At the r2SCAN shifted to the HSE06 gap level, BiMg2ScO6 (R3) shows a real part of the refractive index at 589 nm with the electric field perpendicular to c of 2.12 and a n (E ∥ c, λ = 589 nm) of 2.07.